crystal	symmetry	functional	remark	result
W5Pb	Cmmm	PBEsol	-	cell volume (12 atoms) 200.0 Å³; volume per atom 16.67 Å³
Hf3Fe	Pm-3n	PET-OMat-S (machine-learned potential)	not the ground state	cell volume 151.5 Å³; number of formula units Z 2
CsAg2Sb2	P4/mmm	r2SCAN	-	cell volume (Z = 1) 158.4 Å³; volume per atom 31.67 Å³
Pd3Ga	P63/mmc	r2SCAN-L	-	cell volume 119.8 Å³; number of atoms in the cell 8; volume per atom 14.98 Å³